Computed values

formula; space group; functional; result
hexagonal Sr-Au compound SrAu5; P6/mmm; r2SCAN meta-GGA; product of resistivity and electron mean free path along the least favourable axis 17.5 ×10⁻¹⁶ Ω m²
tetragonal Ba-Sr-Pd-Sn compound Ba2SrPd4Sn3; P-4m2; r2SCAN meta-GGA; product of resistivity and electron mean free path along the least favourable axis 52.9 ×10⁻¹⁶ Ω m²
β-PdZn; P4/mmm; r2SCAN meta-GGA; product of resistivity and electron mean free path along the least favourable axis 14.7 ×10⁻¹⁶ Ω m²
Sr2AgSn3; Fmmm; r2SCAN meta-GGA; product of resistivity and electron mean free path along the least favourable axis 131 ×10⁻¹⁶ Ω m²
orthorhombic Y-Mg-Co compound YMg4Co; Pmma; r2SCAN meta-GGA; "product of resistivity and electron mean free path along the least favourable axis 42.4 ×10⁻¹⁶ Ω m²; transport spin polarisation 47 %"
monoclinic Eu-Zn-Sn compound EuZn2Sn2; P2_1/m; r2SCAN meta-GGA; product of resistivity and electron mean free path along the least favourable axis 189 ×10⁻¹⁶ Ω m²
orthorhombic scandium platinum gallium silicide (ScPtGaSi); Cmc2_1; r2SCAN meta-GGA; product of resistivity and electron mean free path along the least favourable axis 24.3 ×10⁻¹⁶ Ω m²
VNi4Ga; C2/m; r2SCAN meta-GGA; product of resistivity and electron mean free path along the least favourable axis 25.5 ×10⁻¹⁶ Ω m²
SrHfAs2; R-3m; r2SCAN meta-GGA; product of resistivity and electron mean free path along the least favourable axis 119 ×10⁻¹⁶ Ω m²
tetragonal Y-Pt-Au-Sn compound Y2Pt3AuSn4; P-4m2; r2SCAN meta-GGA; product of resistivity and electron mean free path along the least favourable axis 15.9 ×10⁻¹⁶ Ω m²
Y4SnBiSe2; P2/m; r2SCAN+rVV10; product of resistivity and electron mean free path along the least favourable axis 28.9 ×10⁻¹⁶ Ω m²
tetragonal Sr2CuAtO6; I4/m; r2SCAN+U; product of resistivity and electron mean free path along the least favourable axis 497 ×10⁻¹⁶ Ω m²